| Compound | Functional | Remark | Result | experimental value |
|---|---|---|---|---|
| Pt (111)/polar orthorhombic hafnia-type ZrO$_2$ (100) interface | r²SCAN+rVV10 with HSE06 band edges | - | Schottky barrier height for electrons 2.03 eV | - |
| Cu (111)/BiOCl (001) interface | r²SCAN+rVV10 with HSE06 band edges | - | Schottky barrier height for electrons 0.01 eV | - |
| monolayer ZrSe3 on Pt(110) | r²SCAN+rVV10 with HSE06 band edges | the sheet didn't stay whole; this method failed a lab check: a barrier's change between two contacts, against spectra | Schottky barrier height for electrons 0.342 eV; Schottky barrier height for holes 0.881 eV | - |
| AlB2-type YSi$_2$ (10$\bar{1}$0) contact on cubic SrO (100) | r²SCAN+rVV10 with HSE06 band edges | this method failed a lab check: a barrier's change between two metals on one substrate | Schottky barrier height for electrons 2.46 eV; Schottky barrier height for holes 2.31 eV | - |
| amorphous Mg2Ta2O7 on 4H-SiC | r²SCAN with hybrid band edges | a learned potential made the glass; this method failed a lab check: barrier for electrons | electron injection barrier 0.612 eV | - |
| fcc Pt (111) contact on cubic C (110), lattice match 3 | r²SCAN+rVV10 with HSE06 band edges | this method failed a lab check: a barrier's change between two metals on one substrate | Schottky barrier height for electrons 4.02 eV; Schottky barrier height for holes 1.29 eV | Pt on C (diamond): Schottky barrier for holes = 2 eV (film, oxidised surface, B-doped CVD layer) |
| cubic HfN (100) contact on SiO$_2$ (110) [I$\bar{4}$2d] | r²SCAN+rVV10 with HSE06 band edges | this method failed a lab check: a barrier's change between two metals on one substrate | Schottky barrier height for electrons 2.21 eV; Schottky barrier height for holes 5.62 eV | - |
| PtSi deposited on Si (111), with As segregation | r²SCAN with HSE06 band edges | this method failed its lab check | Schottky barrier height for electrons 0.32 eV; Schottky barrier height for holes 0.79 eV | - |
| single-layer WSe$_2$ contacted by Rh (100) | r²SCAN+rVV10 with HSE06 band edges | this method failed a lab check: a barrier's change between two contacts, against spectra | Schottky barrier height for electrons 0.951 eV; Schottky barrier height for holes 0.798 eV | - |
| fcc Al (110) contact on orthorhombic BaB$_2$Se$_6$ (001) | r²SCAN+rVV10 with HSE06 band edges | this method failed a lab check: a barrier's change between two metals on one substrate | Schottky barrier height for electrons 1.09 eV; Schottky barrier height for holes 1.50 eV | - |
| YRh deposited on F-terminated diamond (001) | r²SCAN with HSE06 band edges | this method failed its lab check | Schottky barrier height for electrons 0.44 eV; Schottky barrier height for holes 4.86 eV | - |
| cubic NdSe (100) contact on half-Heusler TmNiSb (110) | r²SCAN+rVV10 with HSE06 band edges | this method failed a lab check: a barrier's change between two metals on one substrate; 4f levels left out | Schottky barrier height for electrons 0.41 eV; Schottky barrier height for holes -0.03 eV | - |
| fcc Cu (111) contact on SnSe (010) [Cmcm] | r²SCAN+rVV10 with HSE06 band edges | this method failed a lab check: a barrier's change between two metals on one substrate | Schottky barrier height for electrons 0.24 eV; Schottky barrier height for holes 0.25 eV | - |
| Y5Si3 on Si(001), with segregated Pd | r²SCAN with HSE06 band edges | this method failed its lab check | Schottky barrier height for electrons 0.17 eV; Schottky barrier height for holes 0.95 eV | - |
| Ag(001) on Sb2O3(100) (valentinite structure) | r²SCAN+rVV10 with HSE06 band edges | - | Schottky barrier height for electrons 0.94 eV | - |
| ZrSi deposited on Si (111), with Zn segregation | r²SCAN with HSE06 band edges | this method failed its lab check | Schottky barrier height for electrons 0.48 eV; Schottky barrier height for holes 0.64 eV | - |
| PtTe2 on O-terminated diamond(111) | r²SCAN with HSE06 band edges | this method failed its lab check | Schottky barrier height for electrons 3.95 eV; Schottky barrier height for holes 1.35 eV | - |
| Ru deposited on Ga$_2$AsP (110) | r²SCAN with HSE06 band edges | this method failed a lab check: a barrier's change between two contacts on one III–V crystal; this method failed a lab check: a barrier's change between two nitrides or other such compounds on Si or Ge | Schottky barrier height for electrons 0.886 eV; Schottky barrier height for holes 0.921 eV | - |
| WSi$_2$ deposited on GaN (000$\bar{1}$) | r²SCAN with HSE06 band edges | this method failed its lab check | Schottky barrier height for electrons -0.19 eV; Schottky barrier height for holes 3.34 eV | - |
| hcp Er (0001) contact on cubic SrS (100) | r²SCAN+rVV10 with HSE06 band edges | this method failed a lab check: a barrier's change between two metals on one substrate; 4f levels left out | Schottky barrier height for electrons 0.364 eV; Schottky barrier height for holes 3.05 eV | - |
| Ni (111)/polar orthorhombic hafnia-type ZrO$_2$ (210) interface | r²SCAN+rVV10 with HSE06 band edges | - | Schottky barrier height for electrons 2.10 eV | Ni on ZrO2: Schottky barrier for electrons = 3.2 eV (ALD film on (100) Si, internal photoemission) |
| Al$_2$Hf$_2$O$_7$/SiGe stack | r²SCAN with hybrid band edges | a learned potential made the glass; this method failed its lab check | electron injection barrier 2.212 eV; hole injection barrier 3.549 eV | - |
| Pm-3m LaPb3(100) on I-42d SiO2(001) | r²SCAN+rVV10 with HSE06 band edges | this method failed a lab check: a barrier's change between two metals on one substrate | Schottky barrier height for electrons 2.69 eV; Schottky barrier height for holes 5.14 eV | - |
| Tb on BeTe(110) | r²SCAN with HSE06 band edges | this method failed a lab check: a barrier's change between two contacts on one III–V crystal; this method failed a lab check: a barrier's change between two nitrides or other such compounds on Si or Ge; 4f levels left out | Schottky barrier height for electrons 0.869 eV; Schottky barrier height for holes 1.54 eV | - |
| PdSb on 6H-SiC(0001) | r²SCAN with HSE06 band edges | this method failed its lab check | Schottky barrier height for electrons 1.37 eV; Schottky barrier height for holes 1.54 eV | - |
| Ru$_2$Si deposited on c-BN (001) | r²SCAN with HSE06 band edges | this method failed its lab check | Schottky barrier height for electrons 3.36 eV; Schottky barrier height for holes 2.42 eV | - |
| fcc Pt (111) contact on orthorhombic In$_4$Se$_3$ (010) | r²SCAN+rVV10 with HSE06 band edges | this method failed a lab check: a barrier's change between two metals on one substrate | Schottky barrier height for electrons 0.18 eV; Schottky barrier height for holes 0.44 eV | - |
| cubic Laves phase PrPt$_2$ (111) contact on β-Mg$_2$V$_2$O$_7$ (001) | r²SCAN+rVV10 with HSE06 band edges | this method failed a lab check: a barrier's change between two metals on one substrate; 4f levels left out | Schottky barrier height for electrons 0.40 eV; Schottky barrier height for holes 3.82 eV | - |
| Na deposited on β-Ga$_2$O$_3$ (100) | r²SCAN with HSE06 band edges | this method failed its lab check | Schottky barrier height for electrons 0.12 eV; Schottky barrier height for holes 4.07 eV | - |
| cubic RhSi (110) contact on cubic LiBr (110) | r²SCAN+rVV10 with HSE06 band edges | this method failed a lab check: a barrier's change between two metals on one substrate | Schottky barrier height for electrons 3.48 eV; Schottky barrier height for holes 2.65 eV | - |
| single-layer SnS contacted by Cu (111) | r²SCAN+rVV10 with HSE06 band edges | this method failed a lab check: a barrier's change between two contacts, against spectra | Schottky barrier height for electrons 0.891 eV; Schottky barrier height for holes 1.247 eV | - |
| Er5Si3 on Ge(111) | r²SCAN with HSE06 band edges | 4f levels left out | Schottky barrier height for electrons 0.47 eV; Schottky barrier height for holes 0.18 eV | - |